{"compound": "zincblende InP", "space_group": "F-43m, #216", "system": "biaxial ε∥ = -2%, (110) plane", "method": "Vashishta (force field)", "E_strain [meV per atom]": 7.775, "mean in-plane stress σ∥ (positive = tensile) [GPa]": -2.452}